compound; symmetry; method; volume of the conventional unit cell [Å³]; number of formula units Z; volume per atom [Å³]
Al2SeS; #156; PET-MAD-S 1.6+D3(BJ) (machine-learned potential); 186.0; 2; 23.25